DFT results

Formula; Symmetry; System; Functional; Formation energy of a pair of neighbouring anti-site defects [eV]
ErSF; P4/nmm; F and S on each other's sites, charge: 0; DFT (r2SCAN); 2.32